According to r2SCAN, zircon (ZrSiO4) has an optical dielectric constant of 3.87, an ε_ion of 8.49, an optical refractive index of 1.97, a n_max − n_min of 0.052, a reflectivity below the band gap of 0.106 and an electronic polarizability of 7.67 Å³ per formula unit. As measured, it has an electronic permittivity of 3.84 (zircon, above 10^12 Hz), a refractive index of 2 (zircon) and a size of the birefringence of 0.062 (zircon, single crystal).